HfSnTe4 (space group #164) by PBE+D3(BJ) -> unit cell volume (Z = 1) 180.2 Å³